- La3CuSnSe7 in P6_3, No. 173: r2SCAN+rVV10 shifted to the HSE06 gap n(E ⊥ c) at 589 nm 3.08, n<sub>c</sub>(589 nm) 3.01
- Cd<sub>5</sub>Sn<sub>3</sub> intermetallic in P4/mmm: HSEsol cell volume per atom 23.4 Å³ per atom
- hafnium zirconium oxide (HfZr<sub>3</sub>O<sub>8</sub>) in P1, F<sub>O</sub>, site 1a at 0.34 0.36 0.4: r2SCAN with HSE06 band edges emission bandwidth at room temperature for hole capture by a center of charge 0 0.59 eV
- IrLaSiP in P4/nmm: r²SCAN elastic tensor component C<sub>11</sub> 238 GPa, elastic tensor component C<sub>12</sub> 109 GPa, elastic tensor component C<sub>13</sub> 46.7 GPa, elastic tensor component C<sub>33</sub> 179 GPa, elastic tensor component C<sub>44</sub> 47.3 GPa, elastic tensor component C<sub>66</sub> 118 GPa
- GaCrO3 in C2/c: r2SCAN+U average vibrational frequency of the gallium atoms 253 cm⁻¹, average vibrational frequency of the chromium atoms 323 cm⁻¹, average vibrational frequency of the oxygen atoms 498 cm⁻¹
- potassium silver iron chloride (K<sub>2</sub>AgFeCl<sub>6</sub>) in P2<sub>1</sub>/c: HSE06 calculated direct gap E<sub>g</sub>^dir 2.23 eV
- cobalt aluminum silicide (CoAlSi) in P2<sub>1</sub>/m, at 9 GPa: r²SCAN min. optical phonon freq. at Γ (imag. as negative) 196.2 cm⁻¹
- SiO<sub>2</sub>(001) (P4<sub>1</sub>2<sub>1</sub>2) deposited on rhombohedral NaInS<sub>2</sub>(10-14): r2SCAN+rVV10 with HSE06 band edges valence-band edge of SiO<sub>2</sub> above that of NaInS<sub>2</sub> -2.59 eV, conduction-band edge of SiO<sub>2</sub> above that of NaInS<sub>2</sub> 2.16 eV